At the DFT-PBEsol level, Hf$_{4}$Tl$_{3}$ (space group P6/mmm) shows a conventional cell volume of 151.7 Å³, a number of formula units Z of 1 and a volume per atom of 21.68 Å³.

At the GAM level, Mg$_{2}$ZnO$_{3}$ (space group C2/c) shows a unit cell volume of 238.3 Å³ and a number of atoms in the cell of 24.

According to DFT-PBEsol, Sr$_{2}$HfSnO$_{6}$ (space group C2/m) has a cell volume V of 267.1 Å³ and a number of formula units Z of 2.

According to r2SCANh, Ag$_{3}$AsSe$_{4}$ (space group I-42m) has a conventional cell volume (Z = 2) of 417.9 Å³.

At the r2SCAN+rVV10 level, C$_{5}$H$_{8}$F$_{4}$N$_{2}$O (space group C2/c) shows a volume of the unit cell (Z = 4) of 675.2 Å³ and a volume per atom of 8.440 Å³.

According to DFT-r2SCAN, TaHgPbSb (space group P4/nmm) has a unit-cell volume of 219.4 Å³ and a number of formula units Z of 2.

At the r2SCAN+U level, h-LiMnBO$_{3}$ shows a unit cell volume (18 atoms) of 181.6 Å³ and a volume per atom of 10.09 Å³.

At the PET-MAD-S 1.6 (machine-learned potential) level, B1 LaAs shows a cell volume V (Z = 4) of 232.8 Å³.

According to DFT-r2SCAN, HfTiIr$_{4}$Zn$_{2}$ (space group I-4m2) has a cell volume V of 474.7 Å³ and a number of formula units Z of 4.

At the DFT-PBEsol level, anatase HfO2 (space group I41/amd) shows a volume of the unit cell (12 atoms) of 165.1 Å³.

At the r2SCAN+rVV10 level, AgAuTeSe$_{3}$ (space group P2$_{1}$/m) shows a cell volume V of 299.3 Å³ and a number of formula units Z of 2.

At the MS-PBEl level, Hf$_{2}$ZrGa$_{3}$Al$_{6}$ (space group Fmmm) shows a unit cell volume of 829.8 Å³ and a number of formula units Z of 4.

At the HSE06+D3 level, Mg$_{3}$Ge$_{3}$Se$_{4}$S$_{2}$ (space group P-3m1) shows a volume of the conventional unit cell (12 atoms) of 234.0 Å³ and a volume per atom of 19.50 Å³.

At the HISS level, Pd$_{4}$NiCoSn$_{2}$ (space group Pmmm) shows a volume of the unit cell of 121.0 Å³, a number of atoms in the cell of 8 and a volume per atom of 15.13 Å³.

According to rev-vdW-DF2, PN$_{2}$Cl$_{5}$ (space group P1) has a unit cell volume of 213.6 Å³ and a number of atoms in the cell of 8.

According to r2SCAN+rVV10, Ba2SrPd4Sb3 (space group P-4m2) has a cell volume (Z = 1) of 253.1 Å³ and a volume per atom of 25.31 Å³.

At the r2SCAN+rVV10 level, RaAgO2Br (space group Cmcm) shows a cell volume V of 479.0 Å³ and a number of atoms in the cell of 20.

According to PBE0, LiAlS$_{2}$ (space group Pna2$_{1}$) has a unit cell volume (Z = 4) of 317.8 Å³ and a volume per atom of 19.86 Å³.

According to DFT-PBEsol, Pd$_{4}$Ni$_{3}$ (space group R-3m) has a cell volume V (hexagonal axes, 21 atoms) of 272.9 Å³.

At the PBE+D3 level, calomel (HgCl) shows a unit-cell volume (8 atoms) of 222.2 Å³.

At the DFT-r2SCAN level, FePdAs (space group I-4m2) shows a unit cell volume (6 atoms) of 96.96 Å³ and a volume per atom of 16.16 Å³.

At the SevenNet-l3i5 (machine-learned potential) level, ordered CdS$_{0.5}$Te$_{0.5}$ (space group R3m) shows a unit-cell volume (hexagonal axes) of 1116 Å³ and a number of atoms in the cell of 36.

At the DFT-r2SCAN level, PdIn$_{6}$Sn$_{2}$ (space group Amm2) shows a unit cell volume of 448.4 Å³, a number of atoms in the cell of 18 and a volume per atom of 24.91 Å³.

At the r2SCAN+U level, CuNbO$_{3}$ (space group R3c) shows a unit cell volume (hexagonal axes, Z = 6) of 335.1 Å³.

According to r2SCAN-L, TiRuRhIn (space group F-43m) has a unit cell volume of 249.7 Å³ and a number of formula units Z of 4.

According to BEEF-vdW, Sc$_{3}$Sb$_{2}$Te (space group Immm) has a cell volume of 310.3 Å³, a number of atoms in the cell of 12 and a volume per atom of 25.86 Å³.

According to r2SCAN+D4, lawrencite (FeCl2) (space group R-3m) has a cell volume V (hexagonal axes) of 192.6 Å³ and a number of atoms in the cell of 9.

At the DFT-r2SCAN level, La$_{2}$Sc$_{5}$Zr$_{3}$C$_{2}$N$_{8}$ (space group Cm) shows a conventional cell volume of 538.8 Å³ and a number of formula units Z of 2.

According to DFT-HSE06, GdScO3 (space group Pnma) has a volume of the unit cell of 250.0 Å³ and a number of atoms in the cell of 20.

At the DFT-r2SCAN level, Nb$_{2}$Si$_{3}$C$_{5}$ (space group I-4m2) shows a unit cell volume (20 atoms) of 237.4 Å³ and a volume per atom of 11.87 Å³.

According to SevenNet-l3i5 (machine-learned potential), HfTiSbP (space group P63mc) has a unit cell volume of 155.9 Å³ and a number of atoms in the cell of 8.

According to DFT-PBEsol, ordered Mo$_{0.375}$W$_{0.625}$ (space group C2) has a volume of the unit cell of 248.9 Å³ and a number of atoms in the cell of 16.